DFT results

Pt2ZrAl (space group P63/mmc), (10-10) surface, ending in 2 Al over Pt2Zr and, on the other side, ending in Pt2Zr over Pt2Zr by DFT (r2SCAN) → average surface energy 2.07 J/m^2, isotropic part of the mean tensile surface stress 0.9 N/m